ZnPt₂O₅ [#9] by HSE -> unit cell volume 346.6 Å³, number of formula units Z 4